{"formula": "YCu3Ge", "sg": "P4mm", "case": "lattice parameters set to YPt3Ge values", "xc": "DFT-PBEsol", "ρλ figure of merit for c-axis transport [10⁻¹⁶ Ω m²]": 11.67}
{"formula": "ZrNb2Mo3", "sg": "P4/mmm", "xc": "DFT-r2SCAN", "ρλ figure of merit for c-axis transport [10⁻¹⁶ Ω m²]": 8.973}
{"formula": "ZrHfMo", "sg": "P3m1", "xc": "DFT-r2SCAN", "ρλ figure of merit for c-axis transport [10⁻¹⁶ Ω m²]": 5.748}
{"formula": "ThCr2Si2-type BaRu2As2", "sg": "I4/mmm", "xc": "DFT-PBEsol", "ρλ figure of merit for c-axis transport [10⁻¹⁶ Ω m²]": 31.09}
{"formula": "Cu3In2", "sg": "P-3m1", "case": "lattice parameters set to Ag3In2 values", "xc": "DFT-PBEsol", "ρλ figure of merit for c-axis transport [10⁻¹⁶ Ω m²]": 16.05}
{"formula": "WN", "sg": "Pm-3m", "case": "(001) in-plane biaxial strain of -2%", "xc": "DFT-r2SCAN", "ρλ figure of merit for c-axis transport [10⁻¹⁶ Ω m²]": 11.61, "E_strained − E_unstrained [meV/atom]": 28.38, "direction-averaged in-plane stress σip (positive for tension) [GPa]": -20.88}